DFT results

At the PET-MAD-S 1.6 (machine-learned potential) level, rhombohedral Mg4Au3As(10-10) surface (R-3m, rhombohedral) (5.3 Å thin film) shows a surface energy of 0.82 J/m2.

At the r²SCAN level, Heusler Co2MnGe(110) surface (top layer Co2MnGe, then Co2MnGe) shows a surface energy of 2.06 J/m2.

At the r²SCAN level, the (100) surface of SrGeV2O8 (C2/m) (8.4 Å film) shows a surface energy of 1.89 J/m2.

At the r²SCAN level, the (10-14) surface of MnCN2 (R-3m) (ending in N over MnC) shows a surface energy of 0.86 J/m2.

According to r²SCAN, monoclinic BiAuO2(001) surface (P2_1/m, monoclinic) has a surface energy of 0.22 J/m2.

According to GGA-PBEsol, rhombohedral Mg2IrCu3(11-23) surface (R-3m, rhombohedral) has a surface energy of 1.64 J/m2.

According to r²SCAN, tetragonal CaNdRu2Al2B(001) surface (I4mm, tetragonal) has a surface energy of 0.57 J/m2.

According to r²SCAN, the (111) surface of Hf3Ti4Fe16Sb (P-43m) has a surface energy of 2.45 J/m2.

At the r²SCAN+rVV10 level, the (11-20) surface of Ba7Bi8O24 (R32) shows a surface energy of 0.95 J/m2.

At the r²SCAN+rVV10 level, triclinic Ge5NbOF15(10-2) surface (P1, triclinic) shows a surface energy of 0.17 J/m2.

At the r²SCAN level, tetragonal Ba3Sc2O6(001) surface (I4/mmm, tetragonal) shows a surface energy of 0.56 J/m2.

According to r²SCAN+rVV10, tetragonal PdSiTe2(312) surface (I-42d, tetragonal) (remark: perhaps lowered by a distortion) has a surface energy of 0.30 J/m2.